When CdHgTl2Cl2 in P-4m2 is calculated with vdW-DF3-opt1 (remark: doubtful: it includes the strain energy of another functional's geometry), the energy of mixing from HgTlCl and CdTlCl in the P4/nmm structure is -5.797 meV/atom.